Simulation summary

UNa2Br6 (P-3m1, trigonal)
functional: r2SCAN+U
magnetic moment: 2.00 μB per formula unit